{"compound": "Ge1 N2 Si1", "space_group": "R3m, #160", "method": "MACE-MPA-0+D3(BJ) (machine-learned potential)", "cell volume (hexagonal axes) [Å³]": 156.2, "number of formula units Z": 3, "volume per atom [Å³]": 13.02}
{"compound": "Al3 B1 C1", "space_group": "P63/mmc, #194", "method": "r2SCAN", "volume of the conventional unit cell [Å³]": 120.8, "number of formula units Z": 2}
{"compound": "ScHfTi2O4", "space_group": "P2/m", "method": "MS0", "unit cell volume (8 atoms) [Å³]": 84.68, "volume per atom [Å³]": 10.59}
{"compound": "Co1 Ni3 Si8", "space_group": "C2/m, #12", "method": "PET-MAD-S 1.6 (machine-learned potential)", "cell volume (Z = 2) [Å³]": 305.6, "volume per atom [Å³]": 12.73}
{"compound": "Ti6PdPt", "space_group": "Pm-3", "method": "PBEsol", "volume of the unit cell (Z = 1) [Å³]": 124.0}
{"compound": "As1 Ga1 H1 Rb1", "space_group": "P3m1, #156", "method": "optPBE-vdW", "volume of the unit cell (4 atoms) [Å³]": 94.78, "volume per atom [Å³]": 23.70}
{"compound": "Al1 C1 Ti3", "space_group": "R-3m, #166", "method": "r2SCAN", "unit cell volume (hexagonal axes, 15 atoms) [Å³]": 217.6, "volume per atom [Å³]": 14.51}
{"compound": "Ge5C7", "space_group": "Pmm2", "method": "PBEsol", "cell volume V (Z = 1) [Å³]": 131.4}
{"compound": "MgScZr2", "space_group": "Pmm2", "method": "OFR2", "unit cell volume (Z = 1) [Å³]": 91.30, "volume per atom [Å³]": 22.82}
{"compound": "Al1 B5 P6", "space_group": "Amm2, #38", "method": "PBE+D3(BJ)", "volume of the conventional unit cell (Z = 2) [Å³]": 395.1, "volume per atom [Å³]": 16.46}
{"compound": "C1 Co2 Ge2 Y2", "space_group": "C2/m, #12", "method": "r2SCAN", "volume of the conventional unit cell [Å³]": 224.6, "number of atoms in the cell": 14, "volume per atom [Å³]": 16.04}
{"compound": "Al3 Co4 Ga1", "space_group": "Pmmm, #47", "method": "HSE06", "cell volume [Å³]": 89.40, "number of formula units Z": 1, "volume per atom [Å³]": 11.17}
{"compound": "Bi1 In2 P1", "space_group": "I-42d, #122", "method": "PBEsol", "cell volume V [Å³]": 494.7, "number of formula units Z": 4}
{"compound": "Al2 B1 In2 N5", "space_group": "R3m, #160", "method": "PBE", "unit cell volume (hexagonal axes) [Å³]": 354.0, "number of formula units Z": 3}
{"compound": "C2 Ge1 Pb5", "space_group": "R3m, #160", "method": "HSE12s", "cell volume V (hexagonal axes, Z = 3) [Å³]": 599.1}
{"compound": "Bi2O2Se", "space_group": "I4/mmm", "method": "r2SCAN", "unit cell volume [Å³]": 186.1, "number of formula units Z": 2}